Simulation summary

## Nb2 Pt3 Ru1 Si4 (space group No. 115), under 15 GPa pressure
MS-PBEl results
reflectance (589 nm): 51.97 %
refractive index at a wavelength of 589 nm: 3.998
extinction coefficient k at 589 nm: 2.884
refractive index at a wavelength of 193 nm: 2.014
extinction coefficient k at 193 nm: 2.183

## Fe4 Ga1 Ti3 (space group No. 123), biaxial ε_∥ = +3%, (001) plane
r²SCAN results
reflectance (589 nm): 57.18 %
refractive index at a wavelength of 589 nm: 5.007
extinction coefficient k at 589 nm: 3.270
refractive index at a wavelength of 193 nm: 1.048
extinction coefficient k at 193 nm: 2.171

## ordered Zr0.5Ti1.5CoSi (space group No. 6), fixed ZrTi3Co2Ge2 cell
PBEsol results
reflectance (589 nm): 57.18 %
refractive index at a wavelength of 589 nm: 3.361
extinction coefficient k at 589 nm: 3.518
refractive index at a wavelength of 193 nm: 1.618
extinction coefficient k at 193 nm: 2.077

## Co1 Ga2 Hf6 (space group No. 189)
PBEsol results
reflectance (589 nm): 51.45 %
refractive index at a wavelength of 589 nm: 3.519
refractive index at a wavelength of 193 nm: 1.604

## Ge1 Mo1 Si1 (space group No. 153)
LDA results
reflectance (589 nm): 53.35 %
refractive index at a wavelength of 193 nm: 2.078
extinction coefficient k at 193 nm: 3.714

## Co2PdGeSi2 (space group P4/mmm), at 3 GPa
PBEsol results
reflectance (589 nm): 52.41 %
refractive index at a wavelength of 589 nm: 2.444
extinction coefficient k at 589 nm: 2.947
refractive index at a wavelength of 193 nm: 2.130
extinction coefficient k at 193 nm: 2.966

## Nb3CrC2N2 (space group P3m1)
r²SCAN results
reflectance (589 nm): 42.80 %
refractive index at a wavelength of 589 nm: 3.497
extinction coefficient k at 589 nm: 2.057
refractive index at a wavelength of 193 nm: 2.274
extinction coefficient k at 193 nm: 2.211

## Cu3BiSe4 (space group I-42m)
MVS results
reflectance (589 nm): 16.78 %
refractive index at a wavelength of 589 nm: 2.174
extinction coefficient k at 589 nm: 0.613
refractive index at a wavelength of 193 nm: 2.600
extinction coefficient k at 193 nm: 1.724

## Cu1 Ga1 Se4 Zn2 (space group No. 38)
r²SCAN results
reflectance (589 nm): 24.22 %
refractive index at a wavelength of 589 nm: 2.869
extinction coefficient k at 589 nm: 0.416
refractive index at a wavelength of 193 nm: 2.356
extinction coefficient k at 193 nm: 2.218

## rock-salt vanadium mononitride
r²SCAN results
remark: doubtful: two programs disagree under PBEsol
reflectance (589 nm): 82.69 %
extinction coefficient k at 589 nm: 3.809
extinction coefficient k at 193 nm: 2.154